DFT results

Compound  Symmetry  Theory  Result
Y₂Mo₃Si₄  P2₁/c  r2SCAN  mean Bader charge (Y) 1.56 e; mean Bader charge (Mo) 0.18 e; mean Bader charge (Si) -0.92 e
Nb2GaC  R3m  r2SCAN  mean Bader charge (Nb) 1.23 e; mean Bader charge (Ga) -0.64 e; mean Bader charge (C) -1.82 e